Simulation summary

Crystal	Space group	Theory	Result
BiAuO(SO₄)	P2₁/c	r2SCAN+rVV10	cell volume (32 atoms) 476.8 Å³; volume per atom 14.90 Å³
ScZrCu₂As₃	R3m	r2SCAN	cell volume (hexagonal axes) 379.9 Å³; number of formula units Z 3; volume per atom 18.09 Å³
C₃F₅AuClN	P2₁/m	r2SCAN+D3(BJ)	cell volume (22 atoms) 348.0 Å³
hexagonal tungsten carbide	P6̄m2	r2SCAN	cell volume 20.82 Å³; number of formula units Z 1